Calculated properties

ordered In₀.₈Ga₀.₂As₀.₈P₀.₂ (Imm2)
functional: r2SCAN
conventional cell volume (20 atoms): 533.9 Å³

Ta3Ir12Ge2 (C222)
functional: r2SCAN
cell volume (68 atoms): 1030 Å³
volume per atom: 15.15 Å³

indium monobromide (InBr) (Pm3̄m)
functional: PBEsol
unit-cell volume (2 atoms): 58.27 Å³

CaRuCoSi2 (I-4m2)
functional: LAK
volume of the conventional unit cell (Z = 2): 161.8 Å³
volume per atom: 16.18 Å³